Compound; Symmetry; System; Theory; Remark; Result
ordered K₀.₅Li₀.₅BeF₃; C2/c, No. 15; -; r2SCAN; -; energy separation between the two highest valence bands 0.00 eV
Ti₈ON₇; Fm-3m, No. 225; dilute Al impurity; r2SCAN; it replaces Ti; "dissolution enthalpy under solute-saturated conditions 1.90 eV; volume change of the host lattice -2.3 Å³ per solute atom"
VHTeSe; R3m, No. 160; -; r²SCAN + SOC; -; "spin-splitting energy ΔE (VB) 36 meV; spin splitting ΔCB 29 meV"
V₅B₂P; I4/mcm, No. 140; -; r2SCAN; -; "lightness in the CIE L*a*b* color space 78; colour parameter a* 1; yellowness (b*) 3; CIELAB chroma C* 3"
InGaNBi; Pmn21; -; r²SCAN+SOC; -; V/N 22.3 Å3/atom
YRh₂Ir; R-3m, No. 166; -; r2SCAN; -; ρ 11.7 g cm⁻³
(32-1)-oriented Ga₃OCl₅ surface; P-1, No. 2; -; r²SCAN+rVV10; -; surface energy 0.16 J/m^2
ordered Ge₀.₇Sn₀.₃; Imm2, No. 44; -; GFN1-xTB (tight binding); without LO-TO splitting; ω_max(Γ) 234 cm⁻¹